{"compound": "CsK₂P", "space_group": "#225", "method": "r²SCAN+rVV10", "net magnetic moment μ [μB/atom]": 0.00}
{"compound": "Co₂TeSe", "space_group": "#99", "method": "r²SCAN+rVV10", "net magnetic moment μ [μB/atom]": 0.00}
{"compound": "Ce₂RuN₃", "space_group": "#71", "method": "DFT-r2SCAN", "net magnetic moment μ [μB/atom]": 0.00}
{"compound": "CsBiTa₂O₇", "space_group": "#26", "method": "DFT-HSE06", "net magnetic moment μ [μB/atom]": 0.00}
{"compound": "CaAl₂S₄", "space_group": "#82", "method": "DFT-r2SCAN", "net magnetic moment μ [μB/atom]": 0.00}
{"compound": "CsNaPdH₂", "space_group": "#63", "method": "DFT-r2SCAN", "net magnetic moment μ [μB/atom]": 0.00}
{"compound": "CoI2", "space_group": "P-4m2", "method": "r²SCAN+rVV10", "net magnetic moment μ [μB/atom]": 0.00}
{"compound": "LiNiFe₂O₄", "space_group": "#1", "method": "r²SCAN+U", "net magnetic moment μ [μB/atom]": 0.88}
{"compound": "LiGaO2", "space_group": "Pmc21", "method": "DFT-r2SCAN", "net magnetic moment μ [μB/atom]": 0.00}
{"compound": "SrLaAuPb", "space_group": "#216", "method": "r²SCAN+rVV10", "net magnetic moment μ [μB/atom]": 0.00}
{"compound": "ErTa₃S₆", "space_group": "#182", "method": "DFT-r2SCAN", "remark": "4f moments left out", "net magnetic moment μ [μB/atom]": 0.00}
{"compound": "scheelite-type YAsO₄", "space_group": "#88", "method": "DFT-r2SCAN", "net magnetic moment μ [μB/atom]": 0.00}